Calculated properties

MnF4 (manganese(IV) fluoride) (space group I41/a, tetragonal), T = 600 K by r²SCAN+U -> size of cubic forces relative to harmonic forces in per cent for classical thermal motion 24, 4ph percentage of the scattering rate of heat-carrying modes 28, 100 × κC/(κP + κC) 42
CdZnSi2P4 (space group I-4), at 300 K by DFT-r2SCAN -> size of cubic forces relative to harmonic forces in per cent for classical thermal motion 16, 4ph percentage of the scattering rate of heat-carrying modes 7, 100 × κC/(κP + κC) 1
Li16Ta2ON8 (space group R-3, rhombohedral), T = 600 K by DFT-r2SCAN -> size of cubic forces relative to harmonic forces in per cent for classical thermal motion 23, 4ph percentage of the scattering rate of heat-carrying modes 10, 100 × κC/(κP + κC) 42
CaAgAsO4 (space group Cmcm), at 300 K by DFT-r2SCAN -> size of cubic forces relative to harmonic forces in per cent for classical thermal motion 18, 4ph percentage of the scattering rate of heat-carrying modes 17, 100 × κC/(κP + κC) 15
MgGe(PO4)2 (space group C2/m), at 300 K by DFT-r2SCAN -> size of cubic forces relative to harmonic forces in per cent for classical thermal motion 12, 4ph percentage of the scattering rate of heat-carrying modes 8, 100 × κC/(κP + κC) 4
Zn2SnS4 (space group I-42m, tetragonal), T = 600 K by DFT-r2SCAN -> size of cubic forces relative to harmonic forces in per cent for classical thermal motion 26, 4ph percentage of the scattering rate of heat-carrying modes 18, 100 × κC/(κP + κC) 2
Nd4Si2O7Se3 (space group I41/amd, tetragonal), T = 300 K by DFT-r2SCAN -> size of cubic forces relative to harmonic forces in per cent for classical thermal motion 14, 4ph percentage of the scattering rate of heat-carrying modes 20, 100 × κC/(κP + κC) 29
ZnPtTeO6 (space group P42nm, tetragonal), T = 600 K by DFT-r2SCAN -> size of cubic forces relative to harmonic forces in per cent for classical thermal motion 18, 4ph percentage of the scattering rate of heat-carrying modes 13, 100 × κC/(κP + κC) 7